| Crystal | Space group | System | Theory | Result |
|---|---|---|---|---|
| NaK2HTe | P4/mmm | - | r2SCAN+rVV10 shifted to the HSE06 gap | ordinary refractive index at 589 nm 2.13; refractive index n in the crystallographic c direction at λ = 589 nm 2.01 |
| potassium lithium chromium oxide (KLiCrO4) | Pna2_1 | - | r2SCAN meta-GGA | single-crystal elastic constant C11 51.2 GPa; single-crystal elastic constant C12 21.9 GPa; single-crystal elastic constant C13 20.7 GPa; single-crystal elastic constant C22 47.6 GPa; single-crystal elastic constant C23 19.9 GPa; single-crystal elastic constant C33 53.6 GPa |
| cesium rubidium zirconium telluride (CsRbZrTe3) | C2/c | - | r2SCAN+rVV10 | NN Zr–Te separation 2.75 Å; NN Rb–Te separation 3.45 Å; NN Cs–Te separation 3.90 Å |
| Ce2PdPt5Al4 intermetallic | Cmmm | - | PET-OMat-S (machine-learned potential) | mean atomic volume 18 Å^3/atom |
| Ba8ZnSn2 | C2/m | - | r2SCAN meta-GGA | log-log slope of magnetic moment versus volume 0.56; bulk modulus −V(∂P/∂V) 14.7 GPa |
| calcium copper fluoride (CaCuF4) | Pnc2 | - | r2SCAN meta-GGA | distance to the convex hull 83 meV/atom; cohesive energy per atom 4.56 eV atom⁻¹; density 3.99 g/cc |
| HgPb2O2Cl2 | C2/m | conduction electrons | HSE06+SOC | Seebeck coefficient (1e+18 cm⁻³ doping, 300 K) -419 uV/K; Seebeck coefficient (1e+19 cm⁻³ doping, 300 K) -228 uV/K; Seebeck coefficient (1e+20 cm⁻³ doping, 300 K) -91 uV/K; Seebeck coefficient (1e+21 cm⁻³ doping, 300 K) -41 uV/K |
| Sc2ZrZn2 intermetallic | P4/mbm | - | r2SCAN meta-GGA | bare Drude plasma energy 2.79 eV; unscreened plasma energy (minimum over polarisation directions) 2.28 eV; lowest-energy plasmon 14.10 eV; Q_LSP (−ε′/ε″) at 633 nm 0.56; αs (opaque sample) 40 %; visible light transmission (VLT) through a 10 nm film 39 % |
| TaSe2 | P-6m2 | - | HSE06 hybrid DFT | maximum absolute site-projected moment within Ta spheres 0.45 μB |
| NASICON-type RbZr2P3O12 | - | tantalum at the zirconium position (Ta_Zr) | HSE06 hybrid DFT | E(+/0) - E_VBM 4.58 eV; donor ionization energy (+/0) 1.75 eV; acceptor ionization energy (0/-) 5.82 eV; E_CBM - E(0/-) 0.51 eV |
| hexagonal close-packed Y | - | - | r2SCAN meta-GGA | g(EF) 0.86 per eV per atom |
| CaLa2Ru intermetallic | C2/m | - | r2SCAN meta-GGA | distance to the convex hull 34 meV/atom; cohesive energy per atom 4.27 eV atom⁻¹; density 5.39 g/cc |
| Au2Zn2In | I4/mmm | - | r2SCAN meta-GGA | n(In 5p) per atom summed over filled states 2.3; In 5p-band center vs. EF (occupied states) -3.72 eV |
| rubidium potassium lead chloride (RbK2PbCl5) | Immm | - | r2SCAN+rVV10 | electron effective mass along [100] 0.12 m₀; effective mass of electrons along the crystallographic b axis 4.2 m₀ |
| Tl5SbO5 | Cmc21 | - | r2SCAN meta-GGA | cutoff MFP giving half of the total lattice thermal conductivity at 300 K by the BTE with the r2SCAN meta-GGA 5.0 nm; τ_4ph⁻¹/τ_tot⁻¹ for heat-carrying modes (r2SCAN-BTE, T = 300 K) 20.7 % |
| AgBi3 intermetallic | Imm2 | - | r2SCAN+rVV10 | E_exfol 50.3 meV/Å^2; layer exfoliation energy (ΔE_exf) 230 meV/atom; E_exf (lower-energy stacking) 54.8 meV/Å^2; monolayer DOS at EF 0.55 per eV per atom; monolayer work function 4.00 eV |
| BaTlPSe4 | P2_1/m | - | HSE06 hybrid DFT | computed Eg^dir 2.02 eV; computed band-gap energy (incl. SOC) 1.93 eV; computed min. direct gap (incl. SOC) 1.96 eV |
| La2PtCu | Pmc21 | - | r2SCAN meta-GGA | formation enthalpy -0.7 eV atom⁻¹ |
| AlCdSiAs3 | C222_1 | - | HSEsol | net magnetic moment μ 0.0 μB per atom |
| C20H24N8O6S6 | P-1 | - | r2SCAN+rVV10 | n(N 2p) per atom summed over filled states 3.6; DOS-weighted average of E − E_VBM over occupied N 2p states -6.86 eV; n(S 3p) per atom summed over filled states 3.0; DOS-weighted average of E − E_VBM over occupied S 3p states -5.73 eV |
| CdSbP | C2 | free holes | HSE06+SOC | Seebeck coefficient (1e+18 cm⁻³ doping, 600 K) 548 uV/K; Seebeck coefficient (1e+19 cm⁻³ doping, 600 K) 353 uV/K; Seebeck coefficient (1e+20 cm⁻³ doping, 600 K) 175 uV/K; Seebeck coefficient (1e+21 cm⁻³ doping, 600 K) 60 uV/K |
| HgCu2SiSe4 | Pmn2_1 | chromium at the copper position (Cr_Cu) | r2SCAN with HSE06 band edges | ZPL energy for hole capture by the 0 charge state 0.80 eV; Franck–Condon shift for hole capture at charge 0 0.11 eV; photoluminescence peak energy for radiative recombination of a valence-band hole with the defect in charge state 0 0.68 eV; emission FWHM at 300 K for hole capture in charge state 0 0.18 eV |
| titanium vanadium oxide (Ti2VO5) | Cmcm | - | r2SCAN+U | log-log slope of magnetic moment versus volume 0.23; bulk modulus −V(∂P/∂V) 190 GPa |
| Pd5ZnAl2 intermetallic | I4/mmm | - | r2SCAN meta-GGA | average interband contribution to Im(ε) in the 800–2500 nm range 23 |